DFT results

## Y₃Ag₃Ge₂Si (space group P-62m)
DFT (r2SCAN) results
convex hull distance ΔE_hull: 0.0 meV/atom
cohesive energy: 4.41 eV/atom
DOS(EF): 0.10 per eV per atom
γ_band: 2.16 mJ/(mol K²)
ρ_calc: 6.91 g/cm³